First-principles data

When MgGaRhO₄ (magnesium gallium rhodium oxide) (space group #91) is calculated with DFT-r2SCAN, the V_zz at the Mg nucleus is -0.027 ×10²¹ V/m², the quadrupole asymmetry parameter for magnesium is 0.93, the absolute value of the nuclear quadrupole coupling constant of magnesium is 0.131 MHz, the highest Mg NQR frequency is 0.035 MHz, the V_zz at the Ga nucleus is -1.68 ×10²¹ V/m² and the quadrupole asymmetry parameter for gallium is 0.34.
We ran r2SCAN+rVV10 on C₃H₁₂F₃N (space group #62) and found that its V_zz at the N nucleus is -2.82 ×10²¹ V/m², its quadrupole asymmetry parameter for nitrogen is 0.06, its absolute value of the nuclear quadrupole coupling constant of nitrogen is 1.39 MHz and its highest N NQR frequency is 1.07 MHz.
When AlAmTeO₆ (space group #163) is calculated with DFT-r2SCAN, the V_zz at the Al nucleus is 0.40 ×10²¹ V/m², the quadrupole asymmetry parameter for aluminum is 0.26, the absolute value of the nuclear quadrupole coupling constant of aluminum is 1.41 MHz, the highest Al NQR frequency is 0.418 MHz, the V_zz at the Te nucleus is 2.32 ×10²¹ V/m² and the quadrupole asymmetry parameter for tellurium is 0.34.
We ran r2SCAN+rVV10 on K₃NbTe₄ (potassium niobium telluride) (space group #217) and found that its V_zz at the K nucleus is -1.99 ×10²¹ V/m², its quadrupole asymmetry parameter for potassium is 0.00, its absolute value of the nuclear quadrupole coupling constant of potassium is 2.90 MHz, its highest K NQR frequency is 1.45 MHz, its V_zz at the Nb nucleus is 0.00 ×10²¹ V/m² and its V_zz at the Te nucleus is 3.94 ×10²¹ V/m².
When Y2Pt3Ga9 (space group C2/c) is calculated with DFT-r2SCAN, the V_zz at the Y nucleus is 0.58 ×10²¹ V/m² and the quadrupole asymmetry parameter for yttrium is 0.23.
When Ti6PtBi (space group Pm-3) is calculated with DFT-r2SCAN, the V_zz at the Ti nucleus is -4.10 ×10²¹ V/m², the quadrupole asymmetry parameter for titanium is 0.02, the absolute value of the nuclear quadrupole coupling constant of titanium is 24.5 MHz and the highest Ti NQR frequency is 5.24 MHz.
We ran DFT-r2SCAN on CaBeOsO₅ (calcium beryllium osmium oxide) (space group #15) and found that its V_zz at the Ca nucleus is 5.96 ×10²¹ V/m², its quadrupole asymmetry parameter for calcium is 0.40, its absolute value of the nuclear quadrupole coupling constant of calcium is 5.88 MHz, its highest Ca NQR frequency is 1.24 MHz, its V_zz at the Be nucleus is 0.17 ×10²¹ V/m² and its quadrupole asymmetry parameter for beryllium is 0.75.
We ran DFT-r2SCAN on Hf₂CuAs (hafnium copper arsenide) (space group #11) and found that its V_zz at the Cu nucleus is 3.66 ×10²¹ V/m², its quadrupole asymmetry parameter for copper is 0.92, its absolute value of the nuclear quadrupole coupling constant of copper is 19.4 MHz, its highest Cu NQR frequency is 11.0 MHz, its V_zz at the As nucleus is 2.93 ×10²¹ V/m² and its quadrupole asymmetry parameter for arsenic is 0.23.
When CuMgIn₄S₈ (copper magnesium indium sulfide) (space group #160) is calculated with DFT-r2SCAN, the V_zz at the Cu nucleus is 0.68 ×10²¹ V/m², the quadrupole asymmetry parameter for copper is 0.00, the absolute value of the nuclear quadrupole coupling constant of copper is 3.64 MHz, the highest Cu NQR frequency is 1.82 MHz, the V_zz at the Mg nucleus is 0.11 ×10²¹ V/m² and the quadrupole asymmetry parameter for magnesium is 0.00.
When RbGeSbBr6 (space group P312) is calculated with r2SCAN+rVV10, the V_zz at the Rb nucleus is -0.92 ×10²¹ V/m², the quadrupole asymmetry parameter for rubidium is 0.00, the absolute value of the nuclear quadrupole coupling constant of rubidium is 2.98 MHz, the highest Rb NQR frequency is 1.49 MHz, the V_zz at the Ge nucleus is -0.26 ×10²¹ V/m² and the quadrupole asymmetry parameter for germanium is 0.00.
When Si3O2Cl8 (space group Pnma) is calculated with r2SCAN+rVV10, the V_zz at the O nucleus is 9.73 ×10²¹ V/m², the quadrupole asymmetry parameter for oxygen is 0.17, the absolute value of the nuclear quadrupole coupling constant of oxygen is 6.02 MHz and the highest O NQR frequency is 1.80 MHz.
When the Fr-In-Bi compound FrInBi₂ (space group #15) is calculated with r2SCAN+rVV10, the V_zz at the Bi nucleus is 48.4 ×10²¹ V/m², the quadrupole asymmetry parameter for bismuth is 0.52, the absolute value of the nuclear quadrupole coupling constant of bismuth is 494 MHz and the highest Bi NQR frequency is 80.6 MHz.
When Zr6RhSb2 (space group P-62m) is calculated with DFT-r2SCAN, the V_zz at the Rh nucleus is 19.2 ×10²¹ V/m², the quadrupole asymmetry parameter for rhodium is 0.00, the V_zz at the Sb nucleus is 0.70 ×10²¹ V/m², the quadrupole asymmetry parameter for antimony is 0.00, the absolute value of the nuclear quadrupole coupling constant of antimony is 9.18 MHz and the highest Sb NQR frequency is 2.75 MHz.
We ran DFT-r2SCAN on Zr₃PdAl₃Ge₂ (zirconium palladium aluminum germanide) (space group #189) and found that its V_zz at the Ge nucleus is -6.46 ×10²¹ V/m², its quadrupole asymmetry parameter for germanium is 0.00, its absolute value of the nuclear quadrupole coupling constant of germanium is 30.6 MHz and its highest Ge NQR frequency is 5.10 MHz.
We ran r2SCAN+rVV10 on indium sesquitelluride (space group #44) and found that its V_zz at the In nucleus is -7.09 ×10²¹ V/m², its quadrupole asymmetry parameter for indium is 0.17, its absolute value of the nuclear quadrupole coupling constant of indium is 132 MHz and its highest In NQR frequency is 22.0 MHz.
We ran DFT-r2SCAN on the Y-Ru-Rh compound Y₂RuRh (space group #123) and found that its V_zz at the Rh nucleus is -1.77 ×10²¹ V/m² and its quadrupole asymmetry parameter for rhodium is 0.00.
We ran DFT-r2SCAN on K₃Na₃ZnF₈ (potassium sodium zinc fluoride) (space group #166) and found that its V_zz at the K nucleus is -4.12 ×10²¹ V/m², its quadrupole asymmetry parameter for potassium is 0.11, its absolute value of the nuclear quadrupole coupling constant of potassium is 6.00 MHz, its highest K NQR frequency is 3.01 MHz, its V_zz at the Na nucleus is 0.92 ×10²¹ V/m² and its quadrupole asymmetry parameter for sodium is 0.21.
We ran r2SCAN+rVV10 on KNbI₆ (potassium niobium iodide) (space group #216) and found that its V_zz at the K nucleus is 0.00 ×10²¹ V/m², its V_zz at the Nb nucleus is 0.00 ×10²¹ V/m², its V_zz at the I nucleus is 28.9 ×10²¹ V/m², its quadrupole asymmetry parameter for iodine is 0.28, its absolute value of the nuclear quadrupole coupling constant of iodine is 481 MHz and its highest I NQR frequency is 142 MHz.
When PbGaO₂Cl (space group #11) is calculated with r2SCAN+rVV10, the V_zz at the Cl nucleus is 14.5 ×10²¹ V/m², the quadrupole asymmetry parameter for chlorine is 0.08, the absolute value of the nuclear quadrupole coupling constant of chlorine is 28.7 MHz and the highest Cl NQR frequency is 14.4 MHz.
When Ba6PtIn2O (space group Fm-3m) is calculated with DFT-r2SCAN, the V_zz at the Ba nucleus is -9.97 ×10²¹ V/m², the quadrupole asymmetry parameter for barium is 0.00, the absolute value of the nuclear quadrupole coupling constant of barium is 56.9 MHz, the highest Ba NQR frequency is 28.5 MHz, the V_zz at the Pt nucleus is 0.00 ×10²¹ V/m² and the V_zz at the In nucleus is 0.00 ×10²¹ V/m².
When the In-Sn compound In₃Sn (space group #71) is calculated with DFT-r2SCAN, the V_zz at the Sn nucleus is -3.38 ×10²¹ V/m² and the quadrupole asymmetry parameter for tin is 0.34.
We ran r2SCAN+rVV10 on germanous oxide (space group #31) and found that its V_zz at the Ge nucleus is -15.3 ×10²¹ V/m², its quadrupole asymmetry parameter for germanium is 0.21, its absolute value of the nuclear quadrupole coupling constant of germanium is 72.3 MHz, its highest Ge NQR frequency is 12.0 MHz, its V_zz at the O nucleus is -10.2 ×10²¹ V/m² and its quadrupole asymmetry parameter for oxygen is 0.22.
We ran DFT-r2SCAN on the Sc-Cu-Zn compound Sc₂Cu₅Zn₁₂ (space group #166) and found that its V_zz at the Sc nucleus is 0.28 ×10²¹ V/m², its quadrupole asymmetry parameter for scandium is 0.00, its absolute value of the nuclear quadrupole coupling constant of scandium is 1.47 MHz and its highest Sc NQR frequency is 0.315 MHz.
We ran DFT-r2SCAN on Mg2Zr3TiC2 (space group P3m1) and found that its V_zz at the Ti nucleus is 2.72 ×10²¹ V/m², its quadrupole asymmetry parameter for titanium is 0.00, its absolute value of the nuclear quadrupole coupling constant of titanium is 16.2 MHz and its highest Ti NQR frequency is 3.48 MHz.
When the Sr-Pd-Pt-Al compound SrPdPtAl₂ (space group #129) is calculated with DFT-r2SCAN, the V_zz at the Sr nucleus is 1.88 ×10²¹ V/m², the quadrupole asymmetry parameter for strontium is 0.00, the absolute value of the nuclear quadrupole coupling constant of strontium is 13.9 MHz, the highest Sr NQR frequency is 2.31 MHz, the V_zz at the Pd nucleus is 9.90 ×10²¹ V/m² and the quadrupole asymmetry parameter for palladium is 0.00.
We ran r2SCAN+rVV10 on Y₃Bi₂Se (yttrium bismuth selenide) (space group #164) and found that its V_zz at the Bi nucleus is 3.16 ×10²¹ V/m², its quadrupole asymmetry parameter for bismuth is 0.00, its absolute value of the nuclear quadrupole coupling constant of bismuth is 32.3 MHz, its highest Bi NQR frequency is 5.38 MHz, its V_zz at the Se nucleus is -5.09 ×10²¹ V/m² and its quadrupole asymmetry parameter for selenium is 0.00.
We ran DFT-r2SCAN on CoPtGe (space group P21/m) and found that its V_zz at the Co nucleus is 3.74 ×10²¹ V/m², its absolute value of the nuclear quadrupole coupling constant of cobalt is 38.0 MHz, its highest Co NQR frequency is 8.06 MHz, its V_zz at the Ge nucleus is -3.07 ×10²¹ V/m² and its quadrupole asymmetry parameter for germanium is 0.44.
When Sr2Mg4InSn3 (space group P-4m2) is calculated with DFT-r2SCAN, the V_zz at the Sr nucleus is 2.42 ×10²¹ V/m², the quadrupole asymmetry parameter for strontium is 0.34, the absolute value of the nuclear quadrupole coupling constant of strontium is 17.8 MHz, the highest Sr NQR frequency is 2.94 MHz, the V_zz at the In nucleus is -16.8 ×10²¹ V/m² and the quadrupole asymmetry parameter for indium is 0.00.
When Sr₃RhTi₂O₉ (strontium rhodium titanium oxide) (space group #123) is calculated with DFT-r2SCAN, the V_zz at the Rh nucleus is -4.46 ×10²¹ V/m², the quadrupole asymmetry parameter for rhodium is 0.00, the V_zz at the Ti nucleus is 0.51 ×10²¹ V/m², the quadrupole asymmetry parameter for titanium is 0.00, the absolute value of the nuclear quadrupole coupling constant of titanium is 3.06 MHz and the highest Ti NQR frequency is 0.656 MHz.
We ran DFT-r2SCAN on SrMgAgIn2 (space group Imm2) and found that its V_zz at the Sr nucleus is 3.01 ×10²¹ V/m², its quadrupole asymmetry parameter for strontium is 0.21, its absolute value of the nuclear quadrupole coupling constant of strontium is 22.2 MHz, its highest Sr NQR frequency is 3.69 MHz, its V_zz at the Mg nucleus is -0.35 ×10²¹ V/m² and its quadrupole asymmetry parameter for magnesium is 0.47.
We ran DFT-r2SCAN on nickel monosilicide (space group #12) and found that its V_zz at the Ni nucleus is 1.39 ×10²¹ V/m², its quadrupole asymmetry parameter for nickel is 0.42, its absolute value of the nuclear quadrupole coupling constant of nickel is 5.43 MHz, its highest Ni NQR frequency is 2.79 MHz, its V_zz at the Si nucleus is 2.97 ×10²¹ V/m² and its quadrupole asymmetry parameter for silicon is 0.82.
We ran DFT-r2SCAN on Lu2Si2O7 (space group C2/m) and found that its V_zz at the Lu nucleus is 20.4 ×10²¹ V/m², its quadrupole asymmetry parameter for lutetium is 0.58, its absolute value of the nuclear quadrupole coupling constant of lutetium is 1718 MHz, its highest Lu NQR frequency is 355 MHz, its V_zz at the Si nucleus is 2.05 ×10²¹ V/m² and its quadrupole asymmetry parameter for silicon is 0.38.